First-principles data

r²SCAN+rVV10 gives In2NaPaSe4 [P2/m, #10] a conduction-band effective mass of 4.20 m_e.